- Sr5Al2Sb6 (Pnma), Ge on Sb's site, site 8d at 0.17 0.56 0.17, in the growth that favours it most: r²SCAN+rVV10 with HSE06 band edges (remark: further charges may be stable) formation energy with Fermi level in mid gap 0.57 eV
- ZnSnF6 (R-3), Sn on Zn's site: r²SCAN with HSE06 band edges (remark: further charges may be stable) emission width at 300 K (hole capture at charge 0) 0.79 eV
- Ho2Au (Pnma): r²SCAN elastic constant (C11) 89.1 GPa, elastic constant (C12) 46.3 GPa, elastic constant (C13) 58.6 GPa, elastic constant (C22) 115 GPa, elastic constant (C23) 54.4 GPa, elastic constant (C33) 119 GPa
- stannite-type Cu2CdSnTe4: HSE calculated smallest direct gap 0.665 eV
- Hf2NbIn (Cmcm): r²SCAN+rVV10 density 11.50 g/cm³, energy above competing phases 16 meV/atom, cohesive energy 5.87 eV/atom, states at Fermi level 0.82 per eV per atom
- Be2TeSe (I-42d), F on Se's site: r²SCAN with HSE06 band edges transition level above valence band (+1/0) 2.14 eV, transition level below conduction band (+1/0) 0.81 eV, transition level above valence band (0/-1) 2.17 eV, transition level below conduction band (0/-1) 0.78 eV
- ScAuGa2 (P4/mmm): r²SCAN bulk modulus 103 GPa
- ScZn11Si (C2/m): r²SCAN electrons per atom (filled shells, Sc 3d) 2.4, band centre from the Fermi level (filled shells, Sc 3d) -1.86 eV, electrons per atom (filled shells, Zn 3d) 10, band centre from the Fermi level (filled shells, Zn 3d) -8.14 eV, electrons per atom (filled shells, Si 3p) 4.0, band centre from the Fermi level (filled shells, Si 3p) -4.75 eV
- Tl2PbVO4 (P21/m): r²SCAN+U (remark: the magnetic order is undecided) net moment 0.12 μB/atom
- PdSi2P3 (Imm2): HSE (remark: doubtful: it includes the strain energy of another functional's geometry) energy of formation -0.33 eV/atom
- Ca2MnRh4Sb3 (P-4m2): r²SCAN mean Bader charge (Ca) 1.44 e, mean Bader charge (Mn) 0.70 e, mean Bader charge (Rh) -0.89 e, mean Bader charge (Sb) 0.00 e
- cubic yttrium oxide, vacancy–Ca complex (Va(O)–Ca(Y)): HSE (remark: at or just beyond a band edge in HSE06) transition level above valence band (-1/-2) 5.70 eV, transition level below conduction band (-1/-2) -0.05 eV
- Ba(BF4)(PF6) (P-62m), holes: HSE06 + spin-orbit coupling (remark: The holes are so heavy that they may hop rather than move in bands, which the calculation assumes) highest power factor over relaxation time (600 K) 2.4 ×10¹⁰ W/(m K² s), highest power factor over relaxation time (900 K) 2.1 ×10¹⁰ W/(m K² s)
- La3BiSe2 (P-3m1), I on the Se site (I(Se)), 1 out of 8: HSE density of states within about 0.4 eV of the Fermi level 0.389 states/eV per atom
- MgIrO4 (P2/c): r²SCAN shear modulus 79 GPa, Young's modulus 201 GPa
- C13H9BF2N2O (Cc): r²SCAN+rVV10 volume 9.7 Å³/atom
- Hf2V2C3 (C2/m): r²SCAN plasma frequency 3.32 eV, rms Fermi velocity 3.74 ×10⁵ m/s, resistivity times mean free path 18.5 ×10⁻¹⁶ Ω m², lowest plasma frequency 2.56 eV, highest plasma frequency 3.64 eV, resistivity times mean free path along best axis 14.5 ×10⁻¹⁶ Ω m²
- LiZn5Ni24O30 (C2/m): r²SCAN+U volume 9.2 Å³/atom
- L21 Ni2MnSn: r²SCAN states at the Fermi level 0.50 per eV per atom
- cubic BaO(100) on a hexagonal MoSe2(0001) substrate: r²SCAN+rVV10 work of separation 0.433 J/m², shortest distance across 3.53 Å, interface dipole -0.972 eV
- Sr3BN3 (P4/mmm): HSE calculated smallest direct gap 1.371 eV
- Sc3TaO7 (C222_1): r²SCAN elongation of the equilibrium shape 1.25, flatness of the equilibrium shape 1.11, share of the equilibrium shape on its main form of face 52 %, mean surface energy of the equilibrium shape 0.93 J/m², formation energy of a 5 nm particle -3.464 eV per atom, sphericity of the equilibrium shape 0.87
- ordered Mg0.5Cd0.5Se (R-3m): PET-OMAD-S (machine-learned potential) energy relative to the P-6m2 structure -20.94 meV/atom
- CaMn2C2 (Fddd): r²SCAN electrons per atom (filled shells, Mn 3d) 5.7, band centre from the Fermi level (filled shells, Mn 3d) -2.89 eV, electrons per atom (filled shells, C 2p) 3.6, band centre from the Fermi level (filled shells, C 2p) -4.02 eV